Simulation summary

formula  symmetry  method  result
Mn3Co5  Cmmm  r2SCAN + SOC  magneto-crystalline anisotropy energy E$_{MCA}$ 0.011 meV per magnetic atom; magnetocrystalline anisotropy field μ₀H_A 0.17 T; dimensionless magnetic hardness (κ) 0.20; upper bound on (BH)_max 291 kJ/m³; magnetization due to electron spin 2.28 T
FeTaO4  Pnc2  r2SCAN + SOC  magneto-crystalline anisotropy energy E$_{MCA}$ 0.13 meV per magnetic atom